We ran DFT-r2SCAN on Cu2CdSnS3Se (space group Cc) and found that its lattice constant a is 11.16 Å, its lattice constant b is 7.976 Å, its lattice constant c is 7.969 Å, its density is 4.996 g/cm³, its mean distance to the nearest neighbour is 2.347 Å and its β of the conventional cell is 90.37 °.